Computed values

rock-salt TiN (space group Fm-3m) (-1% biaxial strain in the (111) plane) was studied in DFT-PBEsol, where its frequency of the lowest Γ-point optical mode (negative values denote imaginary frequencies) equals 545.3 cm⁻¹.